Formula  Space group  System  Theory  Remark  Result
Sr2NdTaO6  P21/c  Ti on Ta's site  r²SCAN with HSE06 band edges  further charges may be stable  number of unpaired spins in charge state +1 0.00; number of unpaired spins in charge state 0 1; number of unpaired spins in charge state -1 0.00; number of unpaired spins in charge state -2 1
SrMg₁₀Zn₂  Fmmm, orthorhombic  -  DFT (r2SCAN)  -  unscreened intraband plasma energy 4.82 eV; minimum unscreened plasma energy over polarizations 4.32 eV; lowest plasmon energy 10.77 eV; −Re(ε)/Im(ε) at a wavelength of 633 nm 1.5; opaque-surface solar absorptance α_sol 18 %; T_lum (film thickness 10 nm) 22 %
Cd4Te3Se  R3m  Te on Cd's site, site 3a at 0 0 0.74  r²SCAN+rVV10 with HSE06 band edges  -  double acceptor level (-1/-2) above Ev 1.08 eV; double acceptor level (-1/-2) below Ec 0.11 eV
Na₂TiO₃  Cc, monoclinic  -  DFT (r2SCAN)  -  calculated minimum direct band gap 4.73 eV
Sc₆Te₂Se (310) surface  C2/m, monoclinic  Te termination above Sc  DFT (r2SCAN)  -  work function Φ 3.34 eV
CeMgTcN₃  P2₁/m, monoclinic  -  DFT (r2SCAN)  -  volume per atom 12.1 Å^3/atom
Ta6Nb5Ir  Immm  -  DFT (r2SCAN)  metallic, and in good metals electrons carry most of the heat  B/G 3.43; P-wave velocity VP 4.56 km s⁻¹; transverse sound velocity 2.09 km s⁻¹; average sound speed v_avg 2.35 km s⁻¹; θ_Debye 270 K; minimum phonon thermal conductivity 0.72 W m⁻¹ K⁻¹
Tb(0001) covered by HfN(100)  -  -  r²SCAN+rVV10  -  W_sep 2.45 J/m^2; minimum distance across the interface d_min 2.58 angstrom; contact potential difference V_CPD -1.16 eV